Simulation summary

Task: estimate the HSE06 result for CaIrBr₆ (calcium iridium bromide) in C2/m, monoclinic.
Answer: sizes of the largest moments within atomic spheres (Ir) 0.60 μB

Q: What does r²SCAN give for the Co-Ga compound CoGa₃ in P4₂/mnm, tetragonal (T = 300 K)?
A: The median free path (heat carriers) is 6.0 nm, the median speed (heat carriers) is 2.0 km/s and the median lifetime (heat carriers) is 3.6 ps.